Calculated properties

## hexagonal Zr<sub>5</sub>Sn<sub>3</sub>P [P6<sub>3</sub>/mcm]
r²SCAN results
bulk modulus: 117 GPa

## monoclinic Pb<sub>3</sub>Te<sub>2</sub>Cl<sub>2</sub> [C2/m]
r²SCAN results
r2SCAN gap without the coupling: 1.38 eV

## monoclinic Pd<sub>5</sub>B<sub>2</sub> [C2/c], (100) surface plane, top layer half a plane of Pd, then Pd and B
r²SCAN results
work function: 4.54 eV

## VW2Al [P42/mmc]
r²SCAN results
electrons per atom (filled shells, V 3d): 3.9
band centre from the Fermi level (filled shells, V 3d): -1.35 eV
electrons per atom (filled shells, W 5d): 5.1
band centre from the Fermi level (filled shells, W 5d): -2.44 eV
electrons per atom (filled shells, Al 3p): 2.4
band centre from the Fermi level (filled shells, Al 3p): -3.07 eV

## Lu<sub>2</sub>Ru<sub>0.25</sub>Ti<sub>1.75</sub>O<sub>7</sub> [Fd-3m], statistically disordered mixed crystal
r²SCAN results
remark: The cell didn't keep the structure that is given, since the atoms of one kind of site moved 0.18 Å together, so its values are those of a distorted form
mixing energy: 3.1 meV/atom
interaction parameter: 0.158 eV per shared site
net spin moment: 0.00 μB/atom
density: 7.53 g/cm³
volume above Vegard's law: 0.6 %

## 4H-ZnS, zinc on the sulfur site, at (0, 0, 0.19), Wyckoff 2a
r²SCAN with HSE06 band edges results
remark: further charges may be stable
zero phonon line (hole capture at charge +1): 1.74 eV
relaxation energy (hole capture at charge +1): 0.62 eV
mean phonon energy (hole capture at charge +1): 21 meV
lower bound on the Huang Rhys factor (hole capture at charge +1): 29.5
classical barrier to nonradiative capture (hole capture at charge +1): 0.51 eV
emission peak if radiative (hole capture at charge +1): 1.12 eV

## RbAgSe4 [P212121]
r²SCAN+rVV10 results
gap slope with pressure: -40.9 meV/GPa
calculated gap slope with log volume: 0.80 eV
calculated least direct gap slope with log volume: 0.77 eV
hydrostatic bulk modulus: 19.5 GPa

## orthorhombic Cs<sub>2</sub>Mn<sub>3</sub>S<sub>4</sub> [Ibam]
r²SCAN+rVV10 results
bulk over shear modulus: 1.65
longitudinal sound speed: 3.82 km/s
transverse sound speed: 2.21 km/s
mean sound speed: 2.46 km/s
Debye temperature: 248 K
minimum lattice thermal conductivity: 0.53 W/(m K)

## monoclinic CdZn<sub>2</sub>Se<sub>3</sub> [Cc], electrons in the conduction band
HSE06 + SOC results
Seebeck coefficient at 300 K (doping 1e+18 per cm³): -233 μV/K
Seebeck coefficient at 300 K (doping 1e+19 per cm³): -81 μV/K
Seebeck coefficient at 300 K (doping 1e+20 per cm³): -22 μV/K

## monoclinic Zn<sub>2</sub>GeBr<sub>6</sub> [C2/c]
r²SCAN+rVV10 shifted to the HSE06 gap results
refractive index at long wavelengths: 2.06
electronic permittivity: 4.23
refractive index at 589 nm: 2.14
birefringence at long wavelengths: 0.058
birefringence at 589 nm: 0.063
Abbe number: 16

## CoNiIr [Imm2]
r²SCAN results
volume: 12.1 Å³ per atom

## monoclinic CaMoO<sub>3</sub> [P2<sub>1</sub>/c]
r²SCAN results
Neel temperature: 323 K
mean field temperature: 399 K
Curie Weiss temperature: -183 K
magnon bandwidth: 164 meV
fastest magnon speed: 46 km/s

## orthorhombic Y<sub>3</sub>CuAu<sub>3</sub> [Imm2]
r²SCAN results
mean Bader basin volume (Y): 16.1 Å³
mean Bader basin volume (Cu): 18.4 Å³
mean Bader basin volume (Au): 30.1 Å³

## monoclinic AuAsO<sub>4</sub> [C2/c], free holes
HSE06 + SOC results
Seebeck coefficient at 600 K (doping 1e+18 per cm³): 793 μV/K
Seebeck coefficient at 600 K (doping 1e+19 per cm³): 594 μV/K
Seebeck coefficient at 600 K (doping 1e+20 per cm³): 397 μV/K
Seebeck coefficient at 600 K (doping 1e+21 per cm³): 204 μV/K

## Au2AlSn [P21/m]
r²SCAN results
states at the Fermi level per eV per atom of its element (Au 5d): 0.073
states at the Fermi level per eV per atom of its element (Al 3p): 0.30
states at the Fermi level per eV per atom of its element (Sn 5s): 0.12
states at the Fermi level per eV per atom of its element (Sn 5p): 0.35

## monoclinic Am(NO<sub>3</sub>)(SO<sub>4</sub>)·3H<sub>2</sub>O [P2<sub>1</sub>/m]
r²SCAN+rVV10 results
electron density of states mass: 24 m_e
effective density of conduction states at 300 K: 2.9e+21 per cm³
distance to the next conduction band of its spin: 0.00 eV
distance to the conduction bottom of the other spin: 1.27 eV
hole density of states mass: 18 m_e
effective density of valence states at 300 K: 1.9e+21 per cm³

## Sn2Ge3SeTe4 [R3m]
rVV10 results
lowest optical phonon at the zone centre (negative if imaginary): 30.97 cm⁻¹

## monoclinic CaMn(SO<sub>4</sub>)<sub>2</sub> [C2/m]
GW (G0W0 from r²SCAN) results
calculated least direct gap: 7.59 eV
calculated band gap with spin-orbit coupling: 7.44 eV
quasiparticle weight at valence top: 0.79
quasiparticle weight at conduction bottom: 0.86

## C8H18O12U [P-1]
r²SCAN+rVV10 results
electron density of states mass: 29 m_e
effective density of conduction states at 300 K: 4e+21 per cm³
distance to the next conduction band: 0.04 eV
hole mass: 24 m_e
hole density of states mass: 20 m_e
effective density of valence states at 300 K: 2.2e+21 per cm³

## tetragonal Ca<sub>2</sub>Pd<sub>3</sub>AgSb<sub>4</sub> [P-4m2]
r²SCAN results
formation energy: -0.67 eV per atom

## amorphous B68Na17P15 oxide
r²SCAN+rVV10 results
remark: a learned potential made the glass
mean Born charge (B): 2.32 e
mean Born charge (Na): 1.10 e
mean Born charge (O): -1.54 e
mean Born charge (P): 3.36 e

## CaMn4O6 [P21]
r²SCAN+U results
elastic constant (C46): -6.1 GPa

## anorthite (CaAl<sub>2</sub>Si<sub>2</sub>O<sub>8</sub>) [P-1], neodymium incorporated on the calcium sublattice, Wyckoff 2i, x = 0.19, y = 0.08, z = 0.08, growth conditions giving the defect its lowest formation energy
r²SCAN with HSE06 band edges results
remark: further charges may be stable
formation energy with Fermi level at valence band top (charge +1): -4.07 eV
formation energy with Fermi level at valence band top (charge -1): 8.52 eV

## rhombohedral CaSn<sub>2</sub>Bi<sub>2</sub> [R-3m], under biaxial strain of -2% in the (10-10) plane
HSE06 results
volume: 31.6 Å³ per atom

## trigonal BaNi<sub>2</sub>F<sub>6</sub> [P-31m]
r²SCAN+U results
other spins edge below the valence band top: 0.18 eV
other spins edge above the conduction band bottom: 0.33 eV

## hexagonal NdPdAs [P6<sub>3</sub>/mmc]
r²SCAN results
plasma frequency: 1.98 eV
rms Fermi velocity: 3.34 ×10⁵ m/s
resistivity times mean free path: 52.9 ×10⁻¹⁶ Ω m²
lowest plasma frequency: 1.20 eV
highest plasma frequency: 2.27 eV
resistivity times mean free path along best axis: 41.9 ×10⁻¹⁶ Ω m²

## rhombohedral NiSc<sub>7</sub>Cl<sub>12</sub> [R-3]
r²SCAN results
other spins edge below the valence band top: 0.44 eV
other spins edge above the conduction band bottom: 0.02 eV

## double perovskite Sr<sub>2</sub>CaUO<sub>6</sub>, (001) surface plane
r²SCAN results
surface energy: 1.03 J/m²

## rhombohedral Ga<sub>3</sub>AlPAs<sub>3</sub> [R3m], under biaxial strain of +2.4% in the (11-20) plane
PET-OMAD-S (machine-learned potential) results
remark: without LO-TO splitting
highest zone-center phonon frequency: 353 cm⁻¹

## hexagonal Ti<sub>2</sub>ZrAl<sub>6</sub> [P6/mmm]
PET-OMat-S (machine-learned potential) results
lowest optical phonon at the zone centre (negative if imaginary): 105.2 cm⁻¹

## orthorhombic CrTa<sub>2</sub>O<sub>5</sub>N [Cmmm]
r²SCAN+U shifted to the HSE06 gap results
refractive index at long wavelengths: 2.39
electronic permittivity: 5.70
refractive index at 589 nm: 2.50
birefringence at long wavelengths: 0.315
birefringence at 589 nm: 0.370
Abbe number: 16

## tetragonal CuNb<sub>2</sub>Sb<sub>3</sub> [P-4m2], ε_[001] = -0.75%, uniaxial
r²SCAN results
lowest optical phonon at the zone centre (negative if imaginary): 90.93 cm⁻¹